DFT results

GFN1-xTB (tight binding) gives MoS8SnW2 in P-6m2, no. 187 (remark: doubtful: it relaxed to a cell whose proportions differ from the given one's by over 8%) a cell volume V of 205.1 Å³, a number of formula units Z of 1 and a volume per atom of 17.09 Å³.

DFT (r2SCAN) predicts that Sc2IrAgC in P4/mmm has a unit-cell volume (Z = 1) of 81.75 Å³.

optB86b-vdW predicts that CuLa3O2S3 in Pnma, no. 62 has a unit cell volume of 681.1 Å³ and a number of atoms in the cell of 36.

DFT-PBEsol predicts that Al4CoCu2Pt in Cmmm, no. 65 has a conventional cell volume (Z = 2) of 205.7 Å³.

DFT (r2SCAN) predicts that As4W3 in I4/mmm, no. 139 has a unit cell volume (Z = 2) of 226.3 Å³.

DFT (r2SCAN) predicts that Ag6CV2 in P-3m1, no. 164 has a unit-cell volume (9 atoms) of 136.8 Å³.

DFT-PBE gives FeAl2O4 in Fd-3m a volume of the unit cell of 552.9 Å³, a number of atoms in the cell of 56 and a volume per atom of 9.874 Å³.

PET-OMAD-S (machine-learned potential) predicts that CMgTi2 in P63/mmc, no. 194 has a volume of the unit cell (8 atoms) of 120.0 Å³.